V$_2$N (space group Pbcn, #60) was studied in DFT (r2SCAN), where its elastic stiffness C11 equals 455 GPa, its elastic stiffness C12 equals 192 GPa, its elastic stiffness C13 equals 198 GPa, its elastic stiffness C22 equals 501 GPa, its elastic stiffness C23 equals 167 GPa and its elastic stiffness C33 equals 489 GPa. O-site N in ordered Mg$_{0.75}$Zn$_{0.25}$O (space group Cm, #8) (2a position with (x, y, z) = (0.3, 0, 0.3)) was studied in r2SCAN with HSE06 band edges, where its E$_{ZPL}$ (hole capture, initial charge -1) equals 2.53 eV, its lattice reorganization energy λ (h⁺ capture, initial q = -1) equals 0.79 eV, its average vibrational quantum for hole capture by a center of charge -1 equals 60 meV, its lower-bound Huang-Rhys factor for capture of a hole by the defect with charge -1 equals 13.2, its classical barrier for nonradiative hole capture in charge state -1 equals 0.94 eV and its emission peak energy for radiative hole capture in charge state -1 equals 1.73 eV. NiNb$_2$Te$_2$O$_{10}$ (space group P-1, #2) was studied in r2SCAN+U, where its energy above hull (E$_{hull}$) equals 10 meV atom⁻¹, its ρ equals 5.73 g/cm³ and its formation enthalpy with spin-orbit coupling equals -2.037 eV per atom. Sc$_4$Ni$_2$RhGa (space group R-3m, #166) was studied in DFT (r2SCAN), where its reflection dip wavelength λ$_{dip}$ equals 420 nm and its reflectivity at the bottom of the spectral dip equals 37 %. Sn$_{12}$PoS$_{23}$ (space group R3, #146) was studied in HSE06+D3, where its total magnetic moment per atom equals 0.00 μB per atom. Mg4CdO5 (space group I4/m) was studied in WC (remark: doubtful: it includes the strain energy of another functional's geometry), where its E$_{form}$ equals -2.46 eV per atom. Within r2SCAN+rVV10, Ti$_3$VTe$_6$ (space group R-3, #148) is found to have an E$_{form}$ of -0.82 eV per atom. A random solid solution of LaV$_{0.5}$Cr$_{0.5}$O$_3$ (space group P2$_1$/c, #14) was studied in r2SCAN+U, where its atomic volume equals 12.0 Å³ per atom. an AuSn/InGaAs$_2$(001) Schottky junction was studied in r2SCAN with HSE06 band edges (remark: this method failed its lab check), where its electron injection barrier equals 0.10 eV and its hole injection barrier equals 0.41 eV. Within r2SCAN+rVV10 and r2SCAN, LaI$_3$ (space group Cmcm, #63) is found to have an electron Fröhlich coupling constant of 2.84, a stabilisation energy of the electron polaron of 52 meV, an electron-polaron mass m$_{pol}$ of 2.6 m_e, a Fröhlich coupling constant α for holes of 2.05, a binding energy of the hole polaron of 38 meV and a hole polaron effective mass of 1.1 m_e. Within r2SCAN+rVV10, Y$_6$PtTe$_3$Se$_2$ (space group C2/m, #12) is found to have a 5p-projected electron count per Te site in the occupied bands of 4.6, an occupied Te 5p band centre relative to E$_F$ of -4.09 eV, a 4p-projected electron count per Se site in the occupied bands of 4.6 and an occupied Se 4p band centre relative to E$_F$ of -5.08 eV. Within r2SCAN+rVV10, Mg$_2$In$_2$S$_5$ (space group P-3m1, #164) is found to have a shear modulus of 20 GPa and a Young's modulus of 52 GPa. Ni$_3$Mo$_2$O$_8$(TeO$_3$) (space group C2/m, #12) was studied in r2SCAN+U, where its average Ni vibrational frequency ω$_{av}$ equals 221 cm^-1, its average Mo vibrational frequency ω$_{av}$ equals 289 cm^-1, its average Te vibrational frequency ω$_{av}$ equals 187 cm^-1 and its average O vibrational frequency ω$_{av}$ equals 454 cm^-1. Within DFT (r2SCAN), BaPd$_2$Al (space group Pmmn, #59) is found to have an atomic volume of 23.9 Å³ per atom. Within DFT (r2SCAN), YHfTiIr$_2$ (space group I-4m2, #119) is found to have a Fermi-level density of states g(E$_F$) in the presence of SOC of 0.85 per eV per atom and a cohesive energy per atom with spin-orbit coupling (SOC) of 6.39 eV per atom. Within DFT (r2SCAN), Ag$_3$NiSb$_3$S$_8$ (space group R-3m, #166) is found to have a shear modulus of 29.0 GPa, a Young's modulus of 76.7 GPa, a lateral contraction ratio ν of 0.32, a ρ of 5.37 g/cm³, a bulk modulus of 70.8 GPa and a universal anisotropic index of 0.41. Cs3Ca2PaO6 (space group C2/m) was studied in hybrid DFT (HSE06), where its theoretical electronic band gap equals 4.22 eV. Within PET-OMAD-S (machine-learned potential), Cs$_2$ZrCl$_4$Br$_2$ (space group C2/m, #12) is found to have a lowest optical-branch frequency at the BZ center (negative for an imaginary mode) of 34.30 cm^-1. ordered Hf$_{0.5}$Zr$_{0.5}$S$_{1.25}$Se$_{0.75}$ (space group Pm, #6) was studied in HSE06+D3, where its ρ equals 5.388 g/cm³, its avg. NN distance r$_{NN}$ equals 2.570 angstrom, its a equals 6.370 angstrom, its b lattice parameter equals 3.680 angstrom, its cell parameter along the c axis equals 12.31 angstrom and its angle between the a and c axes of the conventional cell equals 90.62 °. A (110) slab of fluorite-type AuIn$_2$ was studied in DFT (r2SCAN), where its vacuum work function equals 4.34 eV. CaFe$_2$Cl$_8$ (space group C2/c, #15) was studied in r2SCAN+U+rVV10, where its electron effective mass along a direction 2° from [001] equals 27 m_e. Within DFT (r2SCAN), hexagonal La$_2$O$_2$S is found to have a maximum phonon wavenumber of 522 cm^-1, a maximum longitudinal phonon frequency at the Gamma point of 521 cm^-1, an average phonon frequency of 235 cm^-1, a Θ$_D$ from the first moment of the phonon DOS of 451 K, a width of the largest phonon bandgap of 0 cm^-1 and a vibrational energy at 0 K of 43.7 meV atom⁻¹. Within DFT (r2SCAN), Co$_{21}$Ge$_2$B$_6$ (space group Fm-3m, #225) is found to have a N_3d(E$_F$) of Co in states/(eV·Co atom) of 0.93, a N_4s(E$_F$) of Ge in states/(eV·Ge atom) of 0.093, a N_4p(E$_F$) of Ge in states/(eV·Ge atom) of 0.17 and a N_2p(E$_F$) of B in states/(eV·B atom) of 0.19. Within DFT (r2SCAN), rock-salt VC (space group Fm-3m, #225) (under +1.12% shear between [110] and [001]) is found to have a near-Fermi-level density of states (DOS, window half-width ≈ 0.2 eV) of 0.541 states/eV per atom, a ⟨v$_F$⟩ of 4.862 10⁵ m/s, a strain energy of 0.725 meV atom⁻¹ and a shear stress τ of 2.353 GPa.